trigonal CsDyI6Pb in P312 was studied in r2SCAN+rVV10, where its electron band mass equals 3.10 m_0.
auerbakhite (As2MnS5Tl2) was studied in r2SCAN meta-GGA, where its electron band mass equals 1.00 m_0.
rhombohedral Cl6SrTc in R-3 was studied in r2SCAN+rVV10, where its electron band mass equals 6.00 m_0.
Within r2SCAN+rVV10, trigonal BrI6Nb3Se in P3m1 is found to have an electron band mass of 1.30 m_0.
LaCeSiCl2 in P3m1 was studied in r2SCAN+rVV10, where its electron band mass equals 0.43 m_0.
rhombohedral ordered Cs0.8Li0.2I in R-3m was studied in EV93, where its electron band mass equals 0.41 m_0.
NbRhGe in F-43m was studied in r2SCAN meta-GGA, where its electron band mass equals 0.25 m_0.
Within r2SCAN meta-GGA, trigonal Cd2MgS6Zn3 in P3m1 (P3m1 ordered phase, 21% dissimilar pairs) is found to have an electron band mass of 0.21 m_0.
Within r2SCAN meta-GGA, cubic HOY in F-43m is found to have an electron band mass of 0.70 m_0.
Within r2SCAN+rVV10, triclinic C34H22N2S6 in P-1 is found to have an electron band mass of 1.80 m_0.
monoclinic AsCo2SbSe2 in P21 was studied in PBEsol+U, where its electron band mass equals 1.35 m_0.
Within r2SCAN meta-GGA, rhombohedral HfNb3O24P6 in R3 is found to have an electron band mass of 4.40 m_0.